DFT results

| formula | symmetry | functional | calculated band-gap energy [eV] |
|---|---|---|---|
| Ni₃AuIn₄ | Im3̄m, no. 229 | r²SCAN-L | 0.00 |
| BaLaBS₄ | P2₁/m, no. 11 | HSE06 | 3.10 |
| C12H12Cl2N4O4Pd | Cc | HSE06 | 3.18 |
| HgP₂ | P6₃/mmc, no. 194 | HSE06 | 0.26 |